rhombohedral Sc2InAl2N5 [R-3m] by SCAN -> average electron effective mass 0.46 mₑ
monoclinic La2AgAl2 [C2/m] by r2SCAN meta-GGA -> ΔE_f -0.4 eV atom⁻¹
rhombohedral LiMoO2 [R-3m] by r2SCAN+U -> elastic tensor component C11 159 GPa, elastic tensor component C12 82.5 GPa, elastic tensor component C13 61.1 GPa, elastic tensor component C33 182 GPa, elastic tensor component C44 37.1 GPa, elastic tensor component C14 -19.7 GPa
orthorhombic Rb2HfO3 (010) surface [Cmce] by r2SCAN meta-GGA -> surface ionisation energy 3.9 eV
langasite-type Sr3Al3NbSi2O14 by r2SCAN meta-GGA -> constant-volume specific heat (Cv, 298 K) 0.556 J/(g K)
trigonal Ca3Cd2Ga [P-3m1] by r2SCAN meta-GGA -> bare intraband plasma frequency ħω_p 5.41 eV, energy of the lowest-lying plasmon 10.44 eV, plasmonic FOM (−Re ε/Im ε) at 633 nm 0.63, solar-weighted absorptance of an optically thick sample 31 %, T_lum (film thickness 10 nm) 39 %, width of the hyperbolic region 0.00 eV
tetragonal Ba3AlO5 (001) surface [I4/mcm], Ba2O-terminated, with 2 O beneath by r2SCAN meta-GGA -> WF 1.2 eV
tetragonal MgY3Al2 [P4/mmm] by DFT (PBEsol) -> mean atomic volume 24 Å3/atom
orthorhombic MgCrVO4 [Imma] by GW (G0W0@r2SCAN) -> energy separation between the spin-up and spin-down valence band maxima 1.03 eV, energy separation between the spin-up and spin-down conduction band minima 1.00 eV, quasiparticle weight at the valence band maximum 0.62, quasiparticle weight at the conduction band minimum 0.63
Nb2PtAl3 [Cmmm] by r2SCAN meta-GGA -> D(E) averaged from about 0.2 eV below to about 0.2 eV above E_F 0.323 states/eV per atom
Mo2C (111) (ζ-Fe2N type) covered by Ba (110) by r2SCAN+rVV10 -> work of separation 1.95 J m-2, work of adhesion (limited to the metal's work of cohesion) 0.798 J m-2, contact angle θ 0 °, film–substrate separation 1.82 angstrom
Cs2WCl4F2 [C2/m] by r2SCAN+U+rVV10 -> mean atomic volume 26 Å3/atom
tetragonal CrZrTiO6 [P42nm] by r2SCAN+U -> in-plane (ab) electron effective mass 5.1 mₑ, electron effective mass along [001] 3.7 mₑ
Cu9Zn2Ga [P4/mmm] by r2SCAN meta-GGA -> gallium 4p occupation number per atom 2.9, centroid of the occupied Ga 4p PDOS (E_F = 0) -4.15 eV
tetragonal YHfGe [P4/nmm] by HSE06 hybrid DFT -> lowest ω_opt(Γ) (< 0 if imaginary) 108.2 cm-1
orthorhombic RbCaI3 [Cmcm] by r2SCAN+rVV10 -> m_e*[100] 0.37 mₑ, b-axis electron effective mass 0.81 mₑ, electron effective mass along [001] 1.8 mₑ